Simulation summary

With r²SCAN+U, we obtain for Ni2FeV3(PO4)6 (P1) a total magnetic moment of 0.00 μB/formula unit.
Calculations on L12 MnNi3 with WC yield a total magnetic moment of 4.41 μB/formula unit.
Calculations on MnZn (Pm-3m) with DFT (PBE) (remark: not the ground state) yield a total magnetic moment of 2.94 μB/formula unit.
Calculations on LiCoAlF6 (R3) with r²SCAN+U (remark: the magnetic order is undecided) yield a total magnetic moment of 0.00 μB/formula unit.